Within r2SCAN, ordered In0.8Al0.2As0.6Sb0.4 (space group R3m) (-1.5% biaxial strain in the (0001) plane) is found to have a unit cell dimension a of 4.318 Å, a lattice parameter c of 54.45 Å, a volumetric mass density of 5.409 g/cc, an average nearest-neighbor distance ⟨dNN⟩ of 2.642 Å, a min. As–1NN distance of 2.585 Å and a longest As–neighbour distance in the first coordination sphere of 2.650 Å.

AgIn3As2S2 (space group P-4m2) was studied in HSE06, where its unit cell dimension a equals 4.221 Å, its lattice parameter c equals 11.96 Å, its volumetric mass density equals 5.191 g/cc, its average nearest-neighbor distance ⟨dNN⟩ equals 2.568 Å, its min. In–1NN distance equals 2.525 Å and its longest In–neighbour distance in the first coordination sphere equals 2.622 Å.